Calculated properties

Within HSE06 + SOC, AlBiPd2Zr2 (space group I-42d, #122) is found to have a ratio of a-axis electrical conductivity to relaxation time at 600 K without doping of 0.014 ×10¹⁸ per Ω m s, a ratio of a-axis electrical conductivity to relaxation time at 900 K without doping of 0.25 ×10¹⁸ per Ω m s, a relaxation-time-normalized electrical conductivity of the undoped crystal parallel to the c axis at 600 K of 0.0095 ×10¹⁸ per Ω m s and a relaxation-time-normalized electrical conductivity of the undoped crystal parallel to the c axis at 900 K of 0.18 ×10¹⁸ per Ω m s.
Within r2SCAN + SOC, AlErGe (space group Cmcm, #63) (remark: The undoped crystal's own electrons and holes change the coefficient by 10 μV/K or more up to 10²¹ per cm³ at 300 K, up to 10²¹ at 600 K and up to 10²¹ at 900 K, and the second set's often at heavier doping and lower temperature too. Those values hang on the overlap, and on giving electrons and holes the same relaxation time. r2SCAN can close a real gap) is found to have a ratio of a-axis electrical conductivity to relaxation time at 300 K without doping of 470 ×10¹⁸ per Ω m s, a ratio of a-axis electrical conductivity to relaxation time at 600 K without doping of 480 ×10¹⁸ per Ω m s, a ratio of a-axis electrical conductivity to relaxation time at 900 K without doping of 480 ×10¹⁸ per Ω m s, an intrinsic σ/τ along b at 300 K of 240 ×10¹⁸ per Ω m s, an intrinsic σ/τ along b at 600 K of 240 ×10¹⁸ per Ω m s and an intrinsic σ/τ along b at 900 K of 230 ×10¹⁸ per Ω m s.
AgCu2Se4Ta (space group P-42m, #111) was studied in r2SCAN + SOC, where its undoped conductivity σ divided by scattering time τ at 900 K equals 0.00028 ×10¹⁸ per Ω m s.
BiCuOS (space group P4/nmm) was studied in r2SCAN + SOC (remark: The undoped crystal's own electrons and holes change the coefficient by 10 μV/K or more up to 10¹⁹ per cm³ at 600 K and up to 10²⁰ at 900 K, and the second set's often at heavier doping and lower temperature too. Those values, of which some even have their sign reversed, hang on the gap, and on giving electrons and holes the same relaxation time. r2SCAN usually makes a gap too narrow. HSE06 gives these bands a gap of 0.97 eV), where its undoped conductivity σ divided by scattering time τ at 300 K equals 0.0024 ×10¹⁸ per Ω m s, its undoped conductivity σ divided by scattering time τ at 600 K equals 0.24 ×10¹⁸ per Ω m s and its undoped conductivity σ divided by scattering time τ at 900 K equals 1.4 ×10¹⁸ per Ω m s.
Within r2SCAN + SOC, Cu3TaTeSe2S (space group Cm) is found to have an intrinsic electrical conductivity in the most conductive direction divided by the relaxation time at 900 K of 0.00069 ×10¹⁸ per Ω m s, a second-largest principal value of intrinsic σ/τ at 900 K of 0.00062 ×10¹⁸ per Ω m s and an undoped conductivity-to-relaxation-time ratio in the third most conductive principal direction at 900 K of 0.00058 ×10¹⁸ per Ω m s.
ordered Bi2Te1.5Se1.5 (space group Cm, #8) was studied in HSE06 + SOC, where its undoped conductivity σ divided by scattering time τ at 300 K equals 0.035 ×10¹⁸ per Ω m s, its undoped conductivity σ divided by scattering time τ at 600 K equals 0.78 ×10¹⁸ per Ω m s and its undoped conductivity σ divided by scattering time τ at 900 K equals 2.6 ×10¹⁸ per Ω m s.
BaMgSb2Sn (space group Cmc2_1, #36) was studied in r2SCAN + SOC (remark: The undoped crystal's own electrons and holes change the coefficient by 10 μV/K or more up to 10²¹ per cm³ at 300 K, up to 10²¹ at 600 K and up to 10²¹ at 900 K, and the second set's often at heavier doping and lower temperature too. Those values, of which some even have their sign reversed, hang on the overlap, and on giving electrons and holes the same relaxation time. r2SCAN can close a real gap. HSE06 gives these bands no gap), where its ratio of a-axis electrical conductivity to relaxation time at 300 K without doping equals 64 ×10¹⁸ per Ω m s, its ratio of a-axis electrical conductivity to relaxation time at 600 K without doping equals 67 ×10¹⁸ per Ω m s, its ratio of a-axis electrical conductivity to relaxation time at 900 K without doping equals 72 ×10¹⁸ per Ω m s, its intrinsic σ/τ along b at 300 K equals 14 ×10¹⁸ per Ω m s, its intrinsic σ/τ along b at 600 K equals 14 ×10¹⁸ per Ω m s and its intrinsic σ/τ along b at 900 K equals 13 ×10¹⁸ per Ω m s.
Within HSE06 + SOC, Ba2N4TiZr (space group P4mm, #99) is found to have a ratio of a-axis electrical conductivity to relaxation time at 900 K without doping of 0.00017 ×10¹⁸ per Ω m s.